## Cr4Sb2P3 (P21/m, No. 11)
r²SCAN+rVV10 results
calculated Eg: 0.00 eV

## copper manganese neptunium sulfide (CuMnNpS4) (Imma, No. 74)
DFT-HSE06 results
calculated Eg: 0.00 eV

## MgCo4P12O36 (P1)
DFT-HSE06 results
calculated Eg: 0.07 eV

## AgGa2PSe2 (I-4m2, No. 119), biaxially strained by -0.5% in the (001) plane
HSEsol results
calculated Eg: 1.21 eV

## Bi2InNbO7 (Imma)
DFT-r2SCAN results
calculated Eg: 2.38 eV
lab value: Bi2InNbO7 (Fd-3m): band gap 2.7 eV

## ZnGeN2 (Pca21)
DFT-r2SCAN results
calculated Eg: 2.12 eV
lab value: ZnGeN2 (orthorhombic, Pna21): band gap 3.3 eV (direct)

## Pb3Br5Cl (C2/m, No. 12)
r²SCAN+rVV10 results
calculated Eg: 2.93 eV

## intermetallic W2CoPt9 (P4/mmm, No. 123)
LDA (VWN) results
calculated Eg: 0.00 eV

## hafnium gallium nitride (Hf2GaN) (P63/mmc, No. 194), uniaxial strain ε = +1.5% along [1-100]
DFT-PBEsol results
calculated Eg: 0.00 eV

## C6Br8O4 (P-1, No. 2), P = 3 GPa
r²SCAN+D4 results
calculated Eg: 1.98 eV

## magnesium ferrite (MgFe2O4) (R-3m, No. 166)
DFT-HSE06 results
calculated Eg: 3.28 eV

## intermetallic YCu2Zn2 (P4/nmm, No. 129)
DFT-r2SCAN results
calculated Eg: 0.00 eV

## RbSbB2O6 (Cc, No. 9)
DFT-r2SCAN results
calculated Eg: 3.73 eV

## ScNiSn, (100) film, about 10 Å thick, with Si for the outermost Sn
BEEF-vdW results
calculated Eg: 0.00 eV

## La2SiO2 (I4/mmm, No. 139)
r²SCAN+rVV10 results
calculated Eg: 0.09 eV

## sodium uranium molybdenum oxide (Na2UMo2O10) (P212121, No. 19)
DFT-HSE06 results
calculated Eg: 4.24 eV